r²SCAN+rVV10 run on monoclinic C₇H₅BrO₂ (P2₁, no. 4) finished: volume of the conventional unit cell (Z = 2) = 320.2 Å³
r²SCAN+rVV10 run on monoclinic potassium lithium neptunium bromide (KLiNpBr₅) (C2/c, no. 15) finished: volume of the conventional unit cell = 1090 Å³, number of formula units Z = 4